Simulation summary

## Ca4RhAu (C2/c)
r²SCAN results
ρλ product along the least favorable axis: 32.9 ×10⁻¹⁶ Ω m²